Crystal	Functional	Result
hexagonal HfB2(0001) on a cubic ScPd3(111) substrate	r²SCAN+rVV10	work of separation W_sep 4.61 J/m²; minimum atom–atom distance between film and substrate 2.23 angstrom; contact potential across the interface 1.66 eV
Fm-3m YN(100) on F-43m BN(110)	r²SCAN+rVV10	work of separation W_sep 1.26 J/m²; minimum atom–atom distance between film and substrate 1.44 angstrom; interface dipole potential step ΔV -2.49 eV